At the r2SCAN level, YMnAl2 intermetallic in #63 shows a mean Bader charge on yttrium atoms of 1.54 e, a mean Bader charge on manganese atoms of -0.96 e and a mean Bader charge on aluminum atoms of -0.29 e.
At the r2SCAN level, WRh2Zn intermetallic in #123 shows a DOS(EF) (with SOC) of 0.50 per eV per atom and a spin-orbit-corrected cohesive energy E_coh of 5.23 eV/atom.
According to r²SCAN+rVV10 with HSE06 band edges, interstitial aluminum (Al(i)) in aluminum selenide (Al2Se3) in #9 has a transition level (3+/1+) above Ev of 1.27 eV, a transition level (3+/1+) below Ec of 1.70 eV, a donor level (1+/0) above Ev of 2.61 eV, a donor level (1+/0) below Ec of 0.35 eV, an acceptor level (0/1-) above Ev of 2.68 eV and an acceptor level (0/1-) below Ec of 0.29 eV.
At the r2SCAN level, silver copper aluminum sulfide (AgCuAl2S4) in #7 shows a calculated density of 3.71 g/cm3, an energy above the lowest-energy combination of other phases of 13 meV/atom and a crystal binding energy relative to isolated atoms of 4.15 eV/atom.
According to r²SCAN+rVV10 with HSE06 band edges, C2/c SrGeO3(10-1) on P21/m Zn3Mo2O9(10-2), fit 2 has a hole barrier from SrGeO3 into Zn3Mo2O9 of -0.224 eV and an electron barrier from Zn3Mo2O9 into SrGeO3 of 0.640 eV.
At the r2SCAN level, Cu2AuSi in Pmmm shows a density of states at the Fermi level of 0.30 per eV per atom.
At the SevenNet-l3i5 (machine-learned potential) level, Cs2AgF5 in P4/mmm (remark: doubtful: it relaxed to a cell whose proportions differ from the given one's by over 8%) shows an enthalpy of formation of -2.03 eV/atom.
According to r²SCAN+SOC, BaCuBi in P63/mmc (remark: The undoped crystal's own electrons and holes change the coefficient by 10 μV/K or more up to 10²⁰ per cm³ at 300 K, up to 10²⁰ at 600 K and up to 10²⁰ at 900 K, and the second set's often at heavier doping and lower temperature too. Those values, of which some even have their sign reversed, hang on the overlap, and on giving electrons and holes the same relaxation time. r2SCAN can close a real gap) has an intrinsic carrier density at 300 K of 7.4e+19 cm^-3, an intrinsic carrier density at 600 K of 1e+20 cm^-3 and an intrinsic carrier density at 900 K of 1.4e+20 cm^-3.
According to r2SCAN, ScMg8Pt6 intermetallic in #148 has a volume-normalized absorption cross section of a small nanosphere in water (400–700 nm) of 20 μm²/μm³ and a volume-normalized absorption cross section of a small nanosphere in water (700–1350 nm) of 5.7 μm²/μm³.
According to r²SCAN+rVV10, BaCaMgSbP in #36 has a theoretical minimum vertical gap between the valence and conduction bands of 1.14 eV and a theoretical SOC-corrected band gap of 0.95 eV.
According to HSE12, Zr3SeTe5 in #156 has a theoretical VBM–CBM gap of 0.00 eV.
According to r2SCAN, barium gallium nitride (Ba3GaN3) in #63 has a shear modulus of 20 GPa and an elastic modulus of 53 GPa.
According to r2SCAN, rubidium lutetium oxide (RbLuO2) in #166 (300 K) has a percentage ratio of third-order to harmonic forces under classical thermal sampling of 18, a percentage contribution of four-phonon processes to the scattering of heat-carrying phonons of 13 and a percentage of lattice thermal conductivity from wave-like tunnelling of 2.
At the r²SCAN+rVV10 level, K3SbTe3 in P213 shows a shear modulus of 8 GPa and an elastic modulus of 19 GPa.
At the r2SCAN level, BaGaSn3 intermetallic in #107 shows a ħω_p (intraband, unscreened) of 5.72 eV, a minimum Drude plasma frequency over polarization directions of 1.63 eV, a lowest bulk plasmon energy of 11.70 eV, a solar absorptance of an opaque sample of 36 %, a daylight transmittance of a 10 nm film of 18 % and a spectral width of the hyperbolic regime of 0.53 eV.
At the r2SCAN level, a neutral vacancy on the oxygen sublattice (v(O)) in Sc2VO4(AsO4) in #119 (under O-rich conditions, 8i site with fractional coordinates 0.31, 0, 0.07) shows a formation energy of the unrelaxed defect of 3.69 eV and a net magnetic moment change Δμ of 0.0 μB.
At the HSE06 level, CdZnSeTe in #24 (under 6 GPa pressure) shows a lowest ω_opt(Γ) (< 0 if imaginary) of 34.76 cm⁻¹.
At the r2SCAN level, wurtzite BeSe (under +3% shear between [1-100] and [11-20]) shows a lowest ω_opt(Γ) (< 0 if imaginary) of 100.2 cm⁻¹, an orientation-averaged phonon thermal conductivity at 300 K of 80.75 W m-1 K-1, a phonon thermal conductivity perpendicular to the c-axis at 300 K of 81.18 W m-1 K-1, a lattice thermal conductivity parallel to c (300 K) of 79.91 W m-1 K-1 and a mean κ_lat of the monoisotopic crystal at T = 300 K of 182.1 W m-1 K-1.
According to r²SCAN+rVV10, spinel Y2MgSe4 has a closest Mg–Se contact distance of 2.59 Å and a closest Y–Se contact distance of 2.85 Å.
According to SCAN, silver strontium iodide (Ag2SrI4) in #12 (remark: doubtful: it includes the strain energy of another functional's geometry) has an enthalpy of formation of -1.08 eV/atom.
According to B1WC, Mg2Pb2S3Se in #35 has a theoretical VBM–CBM gap of 1.40 eV.
According to derived from the RPA on the spins' coupling (on r²SCAN+U's orbitals), lithium iron oxide (Li5Fe7O12) in #10 has an EFM − E_AFM for the lowest antiparallel configuration (RPA) of 18 meV per magnetic atom.
According to r2SCAN, lanthanum nickel antimonide (LaNiSb) in #216 has a theoretical VBM–CBM gap of 0.57 eV.
According to HSE03+SOC, tantalum vanadium nitride (Ta2VN3) in #190 has a volume of 10.6 Å^3/atom.